Calculated properties

| compound | space group | system | method | remark | result |
|---|---|---|---|---|---|
| zinc-blende silicon carbide | - | C antisite on the Si site adjacent to a Si-site vacancy (C_Si–V_Si) | r²SCAN | C_Si–v_Si(+1) can rearrange into a lower defect; C_Si–v_Si can rearrange into a lower defect | donor level (0/+1) above E_v 0.05 eV |
| amorphous Nb2O5 | - | interstitial F, mean over sites | r²SCAN | the same calculation in HSE06 failed its lab check; a learned potential made the glass | acceptor level (−1/0) above E_v 0.21 eV |
| AgGaSiSe₄ | I-4 | Si antisite on the Ga site (Si_Ga) | r²SCAN+rVV10 with HSE06 band edges | further charges may be stable | transition level (−1/+1) above E_v 1.98 eV; transition level (−1/+1) below E_c 0.67 eV |
| Bi2GeSe4 | R-3m | Se vacancy, site 6c at 0 0 0.13 | r²SCAN+rVV10 with HSE06 band edges | further charges may be stable | transition level (0/+2) above E_v 0.67 eV; transition level (0/+2) below E_c 0.18 eV |
| CuCdGaS₃ | Cm | substitutional N on the S site (N_S), site 2a at 0.15 0 0.87 | r²SCAN with HSE06 band edges | further charges may be stable | acceptor level (−1/0) above E_v 0.17 eV; acceptor level (−1/0) below E_c 1.25 eV |
| monoclinic hafnium oxide | - | Ti interstitial defect (Tiᵢ) | HSE | - | donor level (0/+1) above E_v 4.89 eV; donor level (0/+1) below E_c 0.82 eV; acceptor level (−1/0) above E_v 5.07 eV; acceptor level (−1/0) below E_c 0.65 eV; double acceptor level (−2/−1) above E_v 5.44 eV; double acceptor level (−2/−1) below E_c 0.27 eV |
| NaPr(SeO₄)₂ | P-1 | substitutional Zr on the Pr site (Zr_Pr) | r²SCAN with HSE06 band edges | 4f levels left out | transition level (−1/+1) above E_v 3.32 eV; transition level (−1/+1) below E_c 2.46 eV |
| Ba₂NdSbO₆ | R-3 | substitutional N on the O site (N_O) | DD-RSH-CAM | further charges may be stable; 4f levels left out | acceptor level (−1/0) above E_v 3.39 eV; acceptor level (−1/0) below E_c 3.74 eV |